Simulation summary

According to r2SCAN, NpOsSi [Pnma] has a unit cell volume of 214.1 Å³ and a number of atoms in the cell of 12.
According to PBEsol, LaMoGeN [P4/nmm] has a unit cell volume of 137.8 Å³, a number of atoms in the cell of 8 and a volume per atom of 17.22 Å³.
At the PBEsol level, the Ti-Mo compound TiMo3 [#166] shows a unit cell volume (hexagonal axes, Z = 3) of 183.3 Å³.
According to r2SCAN+rVV10, Al7RbO2N6 [#119] has a unit cell volume (32 atoms) of 360.0 Å³.
At the r2SCAN level, the Li-Co-Ga compound LiCoGa5 [#123] shows a unit cell volume (7 atoms) of 105.8 Å³ and a volume per atom of 15.11 Å³.
At the r2SCAN+rVV10 level, CoPaTe2 (cobalt protactinium telluride) [#160] shows a unit cell volume (hexagonal axes) of 340.9 Å³, a number of atoms in the cell of 12 and a volume per atom of 28.41 Å³.
At the r2SCAN level, AgCuS (silver copper sulfide) [#63] shows a unit cell volume of 220.0 Å³, a number of atoms in the cell of 12 and a volume per atom of 18.33 Å³.
According to PBEsol, the Cr-Co compound CrCo5 [#123] has a unit cell volume (Z = 1) of 62.08 Å³.
At the r2SCAN level, Mg5CuAg3 [P-31m] shows a unit cell volume (18 atoms) of 320.0 Å³.
At the r2SCAN level, Ti2SnN (titanium tin nitride) [#194] shows a unit cell volume (Z = 2) of 115.9 Å³.
At the r2SCAN+SOC level, In8P7Sb [#115] shows a unit cell volume of 428.5 Å³ and a number of formula units Z of 1.
At the PBEsol level, GeSi2O6 [#21] shows a unit cell volume (18 atoms) of 263.3 Å³.
According to EAM (force field), the Fe-Pt-Ni compound FePtNi2 [#25] has a unit cell volume of 45.57 Å³ and a number of atoms in the cell of 4.
According to PBEsol, BaAgInGa2 [Imm2] has a unit cell volume of 238.1 Å³, a number of formula units Z of 2 and a volume per atom of 23.81 Å³.
According to r2SCAN+D3(BJ), Ge2SSe3 [#8] has a unit cell volume of 342.1 Å³ and a number of formula units Z of 2.
At the PET-OMat-S (machine-learned potential) level, RbLi4La [P6/mmm] shows a unit cell volume (6 atoms) of 215.4 Å³.
At the PBEsol level, PbAg2SiSe2Te2 [#5] shows a unit cell volume of 433.0 Å³ and a number of atoms in the cell of 16.
At the optPBE-vdW level, U2Ta [I4/mmm] shows a unit cell volume of 122.7 Å³ and a number of atoms in the cell of 6.
According to r2SCAN, In3PAs2 [#186] has a unit cell volume of 330.6 Å³ and a number of formula units Z of 2.
According to r2SCAN, RhBO3 [R-3c] has a unit cell volume (hexagonal axes, Z = 6) of 271.0 Å³.
At the r2SCAN+rVV10 level, La4Bi2O (lanthanum bismuth oxide) [#139] shows a unit cell volume of 415.8 Å³, a number of formula units Z of 2 and a volume per atom of 29.70 Å³.
According to HSE06, Rb2SiS3 [#12] has a unit cell volume of 738.2 Å³ and a number of atoms in the cell of 24.
According to LDA, RhPd [P3m1] has a unit cell volume of 54.97 Å³ and a number of formula units Z of 2.
At the HSE06 level, the Ba-Ag-Bi compound Ba3Ag2Bi4 [#12] shows a unit cell volume of 646.2 Å³, a number of atoms in the cell of 18 and a volume per atom of 35.90 Å³.